{"compound": "Y3RuIn3Sn2", "space_group": "P-62m, #189", "method": "r2SCAN", "field gradient Vzz (In) [×10²¹ V/m²]": -18.7, "field gradient's asymmetry (In)": 0.13, "quadrupole coupling size (In) [MHz]": 348, "highest NQR line (In) [MHz]": 58.0, "field gradient Vzz (Sn) [×10²¹ V/m²]": -12.4, "field gradient's asymmetry (Sn)": 0.00}
{"compound": "In3Al2P2Bi3", "space_group": "R3m, #160", "method": "r2SCAN", "remark": "without LO-TO splitting", "highest zone-center phonon [cm⁻¹]": 311}
{"compound": "Y4CoRh", "space_group": "C2/c, #15", "method": "r2SCAN", "mean Bader charge (Y) [e]": 1.26, "mean Bader charge (Co) [e]": -2.23, "mean Bader charge (Rh) [e]": -2.79}
{"compound": "Hf3Co2Zn3", "space_group": "P31m, #157", "system": "neutral cobalt monovacancy (VCo), 24-site supercell, all Δμ = 0 relative to the elemental phases", "method": "HSE06", "remark": "doubtful: it includes the strain energy of another functional's geometry", "formation energy [eV]": 0.23}